Compound & Symmetry & Case & Method & Remark & Surface energy σ [J/m2] \\
\hline
TiSiC2 (11-20) surface & R3m & 4.8 Å film & PET-MAD-S 1.6+D3(BJ) (machine-learned potential) & - & 2.58 \\
MgCd2Se3 & Imm2 & (100) surface & r²SCAN+rVV10 & - & 0.53 \\
FeSi-type RuSi (2 1 1) surface & P213 & - & r²SCAN & may be polar & 2.51 \\
TlGeI3 (0 1 0) surface & Pnma & 4.3 Å film & r²SCAN & - & 0.10 \\